Simulation summary

1. GeTiZr (space group Pmm2): r2SCAN (remark: doubtful) direction-averaged ρλ 14.73 10⁻¹⁶ Ω m²
2. AlNiSc₂ (space group P4/mmm): PBEsol direction-averaged ρλ 15.65 10⁻¹⁶ Ω m², basal-plane ρλ 12.70 10⁻¹⁶ Ω m², c-axis resistivity–mean free path product 29.21 10⁻¹⁶ Ω m², Poisson's ratio from the Hill-averaged bulk and shear moduli 0.295, longitudinal sound velocity vl (polycrystalline) 6.036 km/s, S-wave velocity of the polycrystalline material 3.257 km/s
3. NiTi₂W (space group P4/mmm): PBEsol direction-averaged ρλ 8.843 10⁻¹⁶ Ω m², basal-plane ρλ 7.549 10⁻¹⁶ Ω m², c-axis resistivity–mean free path product 13.46 10⁻¹⁶ Ω m², Poisson's ratio from the Hill-averaged bulk and shear moduli 0.352, longitudinal sound velocity vl (polycrystalline) 5.213 km/s, S-wave velocity of the polycrystalline material 2.491 km/s
4. Hf2AgCu (space group P4mm): PBEsol direction-averaged ρλ 12.26 10⁻¹⁶ Ω m², basal-plane ρλ 11.05 10⁻¹⁶ Ω m², c-axis resistivity–mean free path product 15.67 10⁻¹⁶ Ω m², Poisson's ratio from the Hill-averaged bulk and shear moduli 0.309, longitudinal sound velocity vl (polycrystalline) 4.146 km/s, S-wave velocity of the polycrystalline material 2.179 km/s
5. BaLaSr₂ (space group P4/mmm): PBEsol direction-averaged ρλ 30.55 10⁻¹⁶ Ω m², basal-plane ρλ 25.22 10⁻¹⁶ Ω m², c-axis resistivity–mean free path product 52.93 10⁻¹⁶ Ω m², Poisson's ratio from the Hill-averaged bulk and shear moduli 0.321, longitudinal sound velocity vl (polycrystalline) 2.379 km/s, S-wave velocity of the polycrystalline material 1.222 km/s